Computed values

At the r²SCAN level, LiRu₇N (No. 44) shows a volume of the unit cell of 451.4 Å³, a number of formula units Z of 4 and a volume per atom of 12.54 Å³.

At the r²SCAN level, Fe₃Ir₄Al (No. 164) shows a volume of the unit cell of 321.4 Å³, a number of formula units Z of 3 and a volume per atom of 13.39 Å³.